Simulation summary

PtAu<sub>2</sub>F<sub>6</sub> [P2<sub>1</sub>/c, no. 14] | r²SCAN+SOC (remark: The undoped crystal's own electrons and holes change the coefficient by 10 μV/K or more up to 10¹⁹ per cm³ at 600 K and up to 10²⁰ at 900 K, and the second set's often at heavier doping and lower temperature too. Those values hang on the gap, and on giving electrons and holes the same relaxation time. r2SCAN usually makes a gap too narrow. HSE06 gives these bands a gap of 1.52 eV) | intrinsic S at room temperature along the principal axis with the smallest σ: -419 μV/K | intrinsic S at T = 600 K along the principal axis with the smallest σ: -177 μV/K | intrinsic S at T = 900 K along the principal axis with the smallest σ: -163 μV/K
TiV<sub>5</sub>Sn<sub>2</sub> [P-4m2, no. 115] | DFT (r2SCAN) | log-log slope of magnetic moment versus volume: 2.25 | K: 116 GPa